DFT results

[EAM (force field)] CoAu in P4/mmm: cell volume V (2 atoms) = 28.05 Å³, volume per atom = 14.03 Å³